Calculated properties

| compound | space group | theory | states at the Fermi level [per eV per atom] |
|---|---|---|---|
| GaRhRuSc | No. 216 | DFT-r2SCAN | 0.61 |